{"compound": "C17H18N4S", "space_group": "P-1", "method": "r2SCAN+rVV10", "ΔE_hull [meV per atom]": 217, "E_coh per atom [eV per atom]": 4.88, "ρ [g cm⁻³]": 1.35}
{"compound": "Fr4Np3Si4O17", "space_group": "C2/m", "method": "r2SCAN+U", "ΔE_hull [meV per atom]": 0.0, "ρ [g cm⁻³]": 6.55}
{"compound": "lithium thioantimonate(III) (Li3SbS3)", "space_group": "Pna21", "method": "r²SCAN", "ΔE_hull [meV per atom]": 0.0, "E_coh per atom [eV per atom]": 3.41, "ρ [g cm⁻³]": 2.88, "formation energy with SOC [eV per atom]": -1.100}
{"compound": "NaUSb2S6", "space_group": "R3", "method": "r2SCAN+rVV10", "ΔE_hull [meV per atom]": 83, "E_coh per atom [eV per atom]": 3.99, "ρ [g cm⁻³]": 4.43, "formation energy with SOC [eV per atom]": -0.879}